Simulation summary

[r2SCAN] orthorhombic Ca10Sr2Ba (#69): density of states at the Fermi level = 0.95 per eV per atom
[r2SCAN+rVV10] tetragonal ScLaSb (#139): density of states at the Fermi level = 0.70 per eV per atom
[r2SCAN] Sc6MnZn5 (Immm): density of states at the Fermi level = 0.84 per eV per atom
[r2SCAN+rVV10] Ba2CuSb2 (C2/m): density of states at the Fermi level = 0.055 per eV per atom
[r2SCAN] orthorhombic Ga7Zn5Ba (#44): density of states at the Fermi level = 0.31 per eV per atom
[r2SCAN] tetragonal InCuPd2 (#123): density of states at the Fermi level = 0.23 per eV per atom
[r2SCAN] tetragonal SnGa4Mg5 (#123): density of states at the Fermi level = 0.34 per eV per atom
[r2SCAN] rhombohedral Ga2Y2Te (#166): density of states at the Fermi level = 0.16 per eV per atom
[r2SCAN] monoclinic Ru2NiCoLa8 (#10): density of states at the Fermi level = 0.71 per eV per atom
[r2SCAN] Sc2CoNiIn4 (Amm2): density of states at the Fermi level = 0.63 per eV per atom
[r2SCAN] tetragonal CaGe3 (#139): density of states at the Fermi level = 0.37 per eV per atom
[r2SCAN] trigonal In7Mg12Ca2 (#147): density of states at the Fermi level = 0.34 per eV per atom